DFT-r2SCAN predicts that ScTiCo4Al2 (space group P4/mmm) has a volume of the unit cell (8 atoms) of 100.6 Å³.
DFT-PBE gives sodium chloride (space group I4/mmm, no. 139) a volume of the conventional unit cell (4 atoms) of 92.27 Å³.
r2SCAN+D3(BJ) gives Ba2OsBiO6 (space group R-3, no. 148) (remark: not the ground state) a volume of the unit cell (hexagonal axes, 30 atoms) of 457.7 Å³.
DFT-r2SCAN predicts that CsRb2BiF6 (space group P2_1, no. 4) has a volume of the unit cell (20 atoms) of 448.8 Å³ and a volume per atom of 22.44 Å³.
DFT-r2SCAN gives La2ZnGa (space group P4/mmm, no. 123) a unit cell volume of 107.0 Å³, a number of atoms in the cell of 4 and a volume per atom of 26.74 Å³.
BLYP predicts that InCuH2O2 (space group P-4m2, no. 115) has a cell volume V (Z = 1) of 71.42 Å³ and a volume per atom of 11.90 Å³.
DFT-r2SCAN gives Sn5O2(PO4)2 (space group P-1, no. 2) a unit cell volume (Z = 2) of 595.7 Å³.
PET-OMat-S (machine-learned potential) gives ScNi2In (space group Fm-3m) a unit cell volume (16 atoms) of 246.6 Å³.
DFT-PBEsol predicts that Ta2NbN3 (space group P-62m, no. 189) has a volume of the unit cell (6 atoms) of 67.16 Å³ and a volume per atom of 11.19 Å³.
MACE-MPA-0 (machine-learned potential) predicts that TiSnSi2O8 (space group Pm, no. 6) has a unit-cell volume (Z = 1) of 117.2 Å³.
DFT-r2SCAN gives LiNdO2 (space group R-3m, no. 166) a cell volume V (hexagonal axes) of 164.5 Å³ and a number of atoms in the cell of 12.
DFT-r2SCAN gives Sc4CS3 (space group I4/mmm) a cell volume of 266.4 Å³ and a number of formula units Z of 2.